formula; space group; method; remark; net magnetic moment [μB per atom]
Ga₃Ni₄Si; R3; r2SCAN meta-GGA; -; 0.0
NaCuFe2S4; Cm; r2SCAN meta-GGA; -; 0.0
Ir₂HfMg; P4/mmm; r2SCAN meta-GGA; -; 0.0
LiAuCl2; R-3m; HSE06+D3; -; 0.0
CMTC; I222; r2SCAN meta-GGA; -; 0.0
Gd₃NCl₆; P1̄; r²SCAN+rVV10; the magnetic order is undecided; 0.0
CuSrTeF; P4/nmm; r²SCAN+rVV10; -; 0.0
Sr₂CN₂Cl₂; C2/m; r2SCAN meta-GGA; -; 0.0
SrNaAs; P6̄2m; r2SCAN meta-GGA; -; 0.0
RuFe₂Tc₃Ge₂; P4̄m2; r2SCAN meta-GGA; -; 0.7
Mo₂BiNaO₈; I4̄; r²SCAN+rVV10; -; 0.0
NaKTe₃; Pmmn; r²SCAN+rVV10; -; 0.0